Calculated properties

With DFT-r2SCAN, we obtain for B7Cl24Ga8N7 (space group P1, triclinic) a formation energy of -1.3 eV/atom.
Calculations on AgBaSe4Ta (space group P21/m, monoclinic) with r2SCAN+rVV10 shifted to the HSE06 gap yield a refractive index at 589 nm (along b) of 2.84, a refractive index at 589 nm (at 31° from c) of 2.86 and a refractive index at 589 nm (at 46° from a) of 3.03.
With r2SCANh, we obtain for GaAl2P3 (space group Cc) a calculated band gap of 2.4 eV.
Calculations on In5RhTb (space group P4/mmm, tetragonal) with DFT-r2SCAN (remark: metallic, and in good metals electrons carry most of the heat) yield a bulk over shear modulus of 2.00, a longitudinal sound speed of 3.91 km/s, a transverse sound speed of 2.14 km/s, a mean sound speed of 2.39 km/s, a Debye temperature of 251 K and a minimum lattice thermal conductivity of 0.57 W/(m K).
With DFT-r2SCAN, we obtain for La5Co2Au2 (space group P-1) a states at Fermi level with spin-orbit coupling of 0.75 per eV per atom.
Calculations on Al_Zn in ordoñezite (O6Sb2Zn) (optimal growth conditions for forming the defect) with r2SCAN with HSE06 band edges (remark: further charges may be stable) yield a formation energy with Fermi level at valence band top (charge +1) of -2.67 eV.
Calculations on AgBa2GeSi2 (space group Fmmm, orthorhombic) with DFT-r2SCAN yield an electrons per atom (filled shells, Ba 5p) of 6.0, a band centre from the Fermi level (filled shells, Ba 5p) of -13.88 eV, an electrons per atom (filled shells, Ag 4d) of 9.8, a band centre from the Fermi level (filled shells, Ag 4d) of -5.39 eV, an electrons per atom (filled shells, Ge 4s) of 1.5 and a band centre from the Fermi level (filled shells, Ge 4s) of -8.74 eV.
With DFT-r2SCAN, we obtain for ScMoO4 (space group P-1) a bulk modulus of 179 GPa.
With rev-vdW-DF2, we obtain for FeSi2 (space group P4/mmm) (-1.6% biaxial strain in the (001) plane) a lowest optical phonon at the zone centre (negative if imaginary) of 226.9 cm⁻¹.
Calculations on Ag2(BF4)F2 (space group Pmc21) with DFT-r2SCAN yield a field gradient Vzz (B) of -0.35 ×10²¹ V/m², a field gradient's asymmetry (B) of 0.65, a quadrupole coupling size (B) of 0.344 MHz and a highest NQR line (B) of 0.184 MHz.
Calculations on Al3Ge2Mg3Zn (space group P-62m, hexagonal) with DFT-r2SCAN yield a unscreened plasma energy of free electrons of 4.28 eV, a lowest plasmon of 14.88 eV, a sunlight absorbed by an opaque piece of 36 %, a daylight through a 10 nm film of 9 %, a width of hyperbolic range of 0.00 eV and a mean interband ε2 from 800 to 2500 nm of 31.
Calculations on Au3RhV4 (space group I4/mmm, tetragonal) (at the lattice parameters of Ta4RhAu3) with optPBE-vdW yield a net magnetic moment of 0.0 μB/atom.
Calculations on MoO5V (space group P4/n, tetragonal) with PBEsol+DMFT at 600 K yield a magnetic ions' share of the states at the poorer edge of the gap by DMFT, taken as 0 if there is no gap or a wide band sets it of 44 %.
With DFT (LDA), we obtain for the (100) surface of Nb3Ge2 (space group P4/mbm) (13.6 Å film) a calculated band gap of 0.0 eV.
With r2SCAN+rVV10 shifted to the HSE06 gap, we obtain for F4Ge (space group I4/mmm, tetragonal) an onset of direct absorption at 1 per μm of 6.70 eV, a calculated onset above band gap of 0.26 eV, an onset of direct absorption at 10 per μm of 7.82 eV, a direct absorption at 589 nm of 0.00 per μm and an efficiency of an ideal solar cell 0.5 μm thick by direct absorption of 0.0 %.
Calculations on the (1 1 0) surface of AgAlMg2S4 (space group I-42m, tetragonal) (terminated by S over 2 Mg, from the bulk band edges) with DFT-r2SCAN yield a surface ionization energy of 6.2 eV.
Calculations on As2SiTe3Y6 (space group C2/m, monoclinic) with r2SCAN+rVV10 yield a formation energy of -1.6 eV/atom.
Calculations on Ba3Fe2O9Pb (space group P-3m1, trigonal) with PET-OMat-S (machine-learned potential) yield an elastic constant C44 of 64.48 GPa, a Poisson's ratio (Hill average) of 0.239, a longitudinal speed of sound in a polycrystal of 5.320 km/s, a transverse speed of sound in a polycrystal of 3.114 km/s and an elastic Debye temperature of 425.1 K.
With DFT-PBEsol, we obtain for the (1 0 1) surface of Cu2Se4Si (space group I-42m, tetragonal) (14.2 Å thick layer) a density of states within about 0.2 eV of the Fermi level of 0.667 states/eV per atom.
With DFT-r2SCAN, we obtain for the Mössbauer signal from 121Sb nuclei in AuLa2Pd4Sb3 (space group P-4m2, tetragonal) a mean isomer shift against InSb of 1.59 mm/s.
With DFT-r2SCAN, we obtain for LiRhS2 (space group P-3m1, trigonal) an energy above hull of 0.0 meV/atom, a cohesive energy of 4.20 eV/atom and a density of 4.60 g/cm³.
With DD-r2SCANH with spin-orbit coupling, we obtain for Mg3Te4Zn (space group Pmn21, orthorhombic) an excess of the least direct gap over the band gap by DD-r2SCANH of 0.00 eV.
With r2SCAN+rVV10, we obtain for KLiPu2Te4 (space group Cmcm, orthorhombic) a formation energy of -1.4 eV/atom.
Calculations on Ti2NbCo6Ni3 (space group R3m) (-0.5% biaxial strain in the (11-20) plane) with DFT-r2SCAN yield a calculated band gap of 0.0 eV.